At the PBEsol level, Ru3CuAl4 [Cmmm] shows a unit cell volume (16 atoms) of 210.8 Å³.
According to r²SCAN, Mg₃InAsSe₃ [R3m, rhombohedral] has a unit cell volume (hexagonal axes) of 648.2 Å³ and a number of formula units Z of 3.
At the r²SCAN level, YNi₄B [P6/mmm, hexagonal] shows a unit cell volume of 145.8 Å³ and a number of formula units Z of 2.
At the r²SCAN+rVV10 level, copper indium telluride [I4̄2d, tetragonal] shows a unit cell volume of 477.8 Å³ and a number of formula units Z of 4.
At the r²SCAN level, In₆NSb₅ [Pmm2, orthorhombic] shows a unit cell volume (Z = 1) of 373.8 Å³.
According to SevenNet-l3i5 (machine-learned potential), CaLaNiCu [Amm2] has a unit cell volume (8 atoms) of 185.6 Å³.
At the MACE-MPA-0 (machine-learned potential) level, TiHfTaGe6 [P2] shows a unit cell volume (9 atoms) of 149.5 Å³.
According to r²SCAN, tetragonal germanium arsenide has a unit cell volume of 81.56 Å³, a number of formula units Z of 2 and a volume per atom of 20.39 Å³.
At the PBEsol level, IrSn₈ [P6̄2m, hexagonal] shows a unit cell volume (9 atoms) of 225.5 Å³ and a volume per atom of 25.06 Å³.
At the PBEsol level, Zr₂Ag₂Ga₃Sn [Fmmm, orthorhombic] shows a unit cell volume (32 atoms) of 575.0 Å³ and a volume per atom of 17.97 Å³.
At the LAK level, BaPdO₃ [Pm3̄m, cubic] shows a unit cell volume of 69.48 Å³ and a number of atoms in the cell of 5.
According to PBEsol+D3(BJ), CaCdS₂O₈ [Amm2, orthorhombic] has a unit cell volume of 290.9 Å³ and a number of formula units Z of 2.
According to SOGGA, ScV₃O₆ [R3, rhombohedral] has a unit cell volume (hexagonal axes, 30 atoms) of 305.2 Å³ and a volume per atom of 10.17 Å³.
According to MS2, Ba2B6O9(OH)4 [P21] has a unit cell volume of 497.0 Å³, a number of atoms in the cell of 50 and a volume per atom of 9.940 Å³.
According to r²SCAN, Ba₈SnO₆ [I4/mmm, tetragonal] has a unit cell volume (Z = 4) of 1548 Å³ and a volume per atom of 25.80 Å³.
According to r²SCAN, K2TeBr4I2 [C2/m] has a unit cell volume of 684.9 Å³, a number of formula units Z of 2 and a volume per atom of 38.05 Å³.